Simulation summary

[r²SCAN] EuNi5P3 (Cmcm): total magnetic moment = 0.00 μB per formula unit
[r2SCAN+SOC] Cu3Au-type CrPt3: magnetic moment per formula unit = 3.01 μB